{"formula": "Rb4PbU3O12", "sg": "Im-3m", "xc": "r2SCAN", "ηQ(U)": 0.00}
{"formula": "Ir5Rh2Fe", "sg": "I4/mmm, #139", "xc": "r2SCAN", "ηQ(Fe)": 1}
{"formula": "WCu3Se4", "sg": "P-43m, #215", "xc": "r2SCAN", "ηQ(Se)": 0.00}
{"formula": "Pt3GeBi2", "sg": "Cmcm", "xc": "r2SCAN", "ηQ(Ge)": 0.99, "magnitude of e²qQ/h at the Ge site [MHz]": 25.0, "maximum germanium nuclear quadrupole resonance (NQR) frequency [MHz]": 3.82, "EFG Vzz (Bi) [×10²¹ V/m²]": -9.37, "ηQ(Bi)": 0.85}
{"formula": "ZnZr4N2S", "sg": "P-6m2", "xc": "r2SCAN", "ηQ(S)": 0.00, "magnitude of e²qQ/h at the S site [MHz]": 6.69, "maximum sulfur nuclear quadrupole resonance (NQR) frequency [MHz]": 3.34}
{"formula": "AgIrLa2Ge4", "sg": "Amm2, #38", "xc": "r2SCAN", "ηQ(Ag)": 0.22}
{"formula": "AuTi4C2S", "sg": "P-6m2, #187", "xc": "r2SCAN", "ηQ(C)": 0.00, "EFG Vzz (S) [×10²¹ V/m²]": 2.59, "ηQ(S)": 0.00, "magnitude of e²qQ/h at the S site [MHz]": 4.35, "maximum sulfur nuclear quadrupole resonance (NQR) frequency [MHz]": 2.17}
{"formula": "AuPd6W", "sg": "P4/mmm, #123", "xc": "r2SCAN", "ηQ(W)": 0.00}
{"formula": "ScCs6S4", "sg": "P63mc, #186", "xc": "r2SCAN+rVV10", "ηQ(Sc)": 0.00}
{"formula": "CuBa2Ge", "sg": "R3m, #160", "xc": "r2SCAN+rVV10", "ηQ(Cu)": 0.00, "ηQ(Ge)": 0.00}
{"formula": "sulvanite (VCu3S4)", "xc": "r2SCAN", "ηQ(S)": 0.00, "magnitude of e²qQ/h at the S site [MHz]": 3.77, "maximum sulfur nuclear quadrupole resonance (NQR) frequency [MHz]": 1.88}
{"formula": "spinel-type Al2HgSe4", "xc": "r2SCAN", "ηQ(Se)": 0.00}
{"formula": "Ba4ZnIn", "sg": "P4/mmm", "xc": "r2SCAN+rVV10", "ηQ(Zn)": 0.00, "EFG Vzz (In) [×10²¹ V/m²]": -6.63, "ηQ(In)": 0.00, "magnitude of e²qQ/h at the In site [MHz]": 124, "maximum indium nuclear quadrupole resonance (NQR) frequency [MHz]": 20.6}